1. CdMnSSe in R3m, #160: PBEsol unit cell volume (hexagonal axes) 231.3 Å³, number of atoms in the cell 12, volume per atom 19.27 Å³
2. Hf2NaO6Sc in Amm2, #38: PBE volume of the unit cell (20 atoms) 276.6 Å³